With r2SCAN, we obtain for Sc$_{5}$Sn$_{3}$S (P6$_{3}$/mcm, hexagonal) a unit cell volume (Z = 2) of 391.1 Å³. With SOGGA11, we obtain for Ti$_{2}$CuAl (P4/mmm, tetragonal) a unit cell volume (Z = 1) of 63.89 Å³. Calculations on ScZrV$_{2}$Si$_{2}$ (P4mm, tetragonal) with r2SCAN yield a unit cell volume (6 atoms) of 98.82 Å³. With PBEsol, we obtain for MgCoSb (F-43m) a unit cell volume of 213.6 Å³, a number of formula units Z of 4 and a volume per atom of 17.80 Å³.